hybrid DFT (HSE06) predicts that a C dopant on a N site (CN) in GaInN₂ (space group Pmc2₁, orthorhombic) (Wyck. 2a, frac. coords. 0 0.18 0.6) (remark: further charges may be stable) has a transition level above valence band (0/-1) of 0.67 eV and a transition level below conduction band (0/-1) of 0.92 eV.

hybrid DFT (HSE06) predicts that a missing S atom (VS) in HfScCuS₄ (space group Imma, orthorhombic) (Wyckoff 8i, at 0.24 0.25 0.01 in direct coordinates) (remark: further charges may be stable) has a transition level above valence band (+2/+1) of 0.87 eV, a transition level below conduction band (+2/+1) of 0.03 eV, a transition level above valence band (+1/0) of 0.90 eV and a transition level below conduction band (+1/0) of 0.00 eV.

hybrid DFT (HSE06) predicts that a N antisite on the Zn site (NZn) in wurtzite-derived WZn₃N₄ (on the 4b lattice site at 0.25, 0.33, 0.5) has a transition level above valence band (+3/+2) of 0.81 eV, a transition level below conduction band (+3/+2) of 3.03 eV, a transition level above valence band (+2/+1) of 0.84 eV, a transition level below conduction band (+2/+1) of 3.00 eV, a transition level above valence band (+1/0) of 1.49 eV and a transition level below conduction band (+1/0) of 2.35 eV.

hybrid DFT (HSE06) gives a missing N atom (VN) in β-germanium nitride (space group P6₃/m, hexagonal) (Wyckoff site 6h, x = 0.33, y = 0.3, z = 0.25) (remark: further charges may be stable) a transition level above valence band (+1/-1) of 2.42 eV, a transition level below conduction band (+1/-1) of 1.28 eV, a transition level above valence band (-1/-2) of 3.64 eV and a transition level below conduction band (-1/-2) of 0.06 eV.

DD-RSH-CAM gives H in an interstitial position (Hᵢ) in chalcopyrite AlGaAs₂ (space group I4̄2d, tetragonal) a transition level above valence band (+1/-1) of 0.98 eV and a transition level below conduction band (+1/-1) of 1.15 eV.

hybrid DFT (HSE06) predicts that a missing O atom (VO) in strontium hydroxide (Sr(OH)₂) (space group Pnma, orthorhombic) (remark: further charges may be stable) has a transition level above valence band (+2/0) of 3.21 eV and a transition level below conduction band (+2/0) of 2.70 eV.

r2SCAN with HSE06 band edges predicts that a missing Ir atom (VIr) in IrPTe (space group Pbca, orthorhombic) (remark: further charges may be stable) has a transition level above valence band (-1/-2) of 1.07 eV, a transition level below conduction band (-1/-2) of 0.46 eV, a transition level above valence band (-2/-3) of 1.39 eV and a transition level below conduction band (-2/-3) of 0.14 eV.

r2SCAN with HSE06 band edges predicts that a Mn dopant on a Zn site (MnZn) in InZn₃AgS₅ (space group P1, triclinic) (Wyck. 1a, frac. coords. 0.5 0.94 0.79) has a transition level above valence band (+1/0) of 0.35 eV and a transition level below conduction band (+1/0) of 2.06 eV.

r2SCAN with HSE06 band edges gives an Al dopant on a Mg site (AlMg) in ZnMg₃O₄ (space group P4̄3m, cubic) (remark: further charges may be stable) a transition level above valence band (+1/0) of 4.33 eV and a transition level below conduction band (+1/0) of 0.12 eV.

DD-RSH-CAM predicts that a Li dopant on a Cd site (LiCd) in SnCdSbP (space group Cc, monoclinic) has a transition level above valence band (0/-1) of 0.02 eV and a transition level below conduction band (0/-1) of 0.56 eV.

hybrid DFT (HSE06) gives a C dopant on a P site (CP) in CdSiAsP (space group Cc, monoclinic) a transition level above valence band (0/-1) of 0.02 eV and a transition level below conduction band (0/-1) of 1.79 eV.

hybrid DFT (HSE06) gives a Se antisite on the In site (SeIn) in In₂Se₂S (space group C2/m, monoclinic) (Wyckoff 4i, at 0.12 0 0.44 in direct coordinates) (remark: The perfect crystal gains by a distortion that a defect or a carrier set off in another calculation, so it is probably unstable at 0 K, and these numbers are for the undistorted form) a transition level above valence band (+1/0) of 1.10 eV, a transition level below conduction band (+1/0) of 0.89 eV, a transition level above valence band (0/-1) of 1.17 eV and a transition level below conduction band (0/-1) of 0.82 eV.

DD-RSH-CAM gives interstitial Sr in Sr2NF (space group Fd-3m) (remark: further charges may be stable) a transition level above valence band (+2/+1) of 2.30 eV and a transition level below conduction band (+2/+1) of 1.00 eV.

DD-RSH-CAM predicts that a Hg antisite on the Mg site (HgMg) in Hg₂MgS₃ (space group Imm2, orthorhombic) (remark: further charges may be stable) has a transition level above valence band (+2/0) of 0.40 eV and a transition level below conduction band (+2/0) of 1.56 eV.

hybrid DFT (HSE06) gives Sn on As's site in skutterudite CoAs3 (space group Im-3) a transition level above valence band (0/-1) of 0.00 eV and a transition level below conduction band (0/-1) of 0.61 eV.

r2SCAN with HSE06 band edges gives a missing O atom (VO) in AgHfO₅As (space group C2/c, monoclinic) (4e (0, 0.07, 0.25)) (remark: further charges may be stable; The perfect crystal gains by a distortion that a defect or a carrier set off in another calculation, so it is probably unstable at 0 K, and these numbers are for the undistorted form) a transition level above valence band (+2/+1) of 2.56 eV, a transition level below conduction band (+2/+1) of 1.16 eV, a transition level above valence band (+1/0) of 2.67 eV and a transition level below conduction band (+1/0) of 1.05 eV.

DD-RSH-CAM predicts that Mg on In's site in YInF6 (space group Fm-3m) (remark: further charges may be stable) has a transition level above valence band (0/-1) of 5.02 eV and a transition level below conduction band (0/-1) of 8.26 eV.

r2SCAN+rVV10 with HSE06 band edges predicts that a missing Zr atom (VZr) in zirconium disulfide (ZrS₂) (space group P6₃mc, hexagonal) has a transition level above valence band (+2/0) of 0.41 eV, a transition level below conduction band (+2/0) of 1.37 eV, a transition level above valence band (0/-2) of 1.18 eV, a transition level below conduction band (0/-2) of 0.60 eV, a transition level above valence band (-2/-4) of 1.56 eV and a transition level below conduction band (-2/-4) of 0.22 eV.

r2SCAN with HSE06 band edges predicts that interstitial Al in AgAlO2 (space group P63/mmc) (remark: further charges may be stable) has a transition level above valence band (+3/+2) of 0.91 eV, a transition level below conduction band (+3/+2) of 1.93 eV, a transition level above valence band (+2/+1) of 1.38 eV and a transition level below conduction band (+2/+1) of 1.46 eV.

DFT (r2SCAN) predicts that a Zr dopant on a Hf site (ZrHf) in a-Al₂₅Hf₁₂.₅O₆₂.₅ (at.%) (averaged over sites) (remark: the same calculation in HSE06 failed its lab check; a learned potential made the glass) has a transition level above valence band (+1/0) of 0.12 eV and a transition level above valence band (0/-1) of 4.43 eV.

DD-RSH-CAM predicts that a Mg dopant on an In site (MgIn) in Ga₇InO₁₂ (space group P1̄, triclinic) (remark: further charges may be stable) has a transition level above valence band (0/-1) of 2.23 eV and a transition level below conduction band (0/-1) of 3.19 eV.

r2SCAN with HSE06 band edges gives a N antisite on the Ga site (NGa) in AlGa₃N₄ (space group P4̄3m, cubic) a transition level above valence band (+2/+1) of 0.88 eV, a transition level below conduction band (+2/+1) of 2.75 eV, a transition level above valence band (+1/0) of 2.16 eV, a transition level below conduction band (+1/0) of 1.47 eV, a transition level above valence band (0/-1) of 2.29 eV and a transition level below conduction band (0/-1) of 1.34 eV.

r2SCAN with HSE06 band edges gives a N dopant on an O site (NO) in Sc₂Sr₃O₆ (space group I4/mmm, tetragonal) (4e (0, 0, 0.3)) (remark: further charges may be stable) a transition level above valence band (+2/0) of 1.14 eV, a transition level below conduction band (+2/0) of 2.91 eV, a transition level above valence band (0/-1) of 1.60 eV and a transition level below conduction band (0/-1) of 2.45 eV.

DD-RSH-CAM gives a Ca antisite on the La site (CaLa) in NbLaCa₂O₆ (space group R3, rhombohedral) (remark: further charges may be stable) a transition level above valence band (+1/-1) of 1.89 eV and a transition level below conduction band (+1/-1) of 4.79 eV.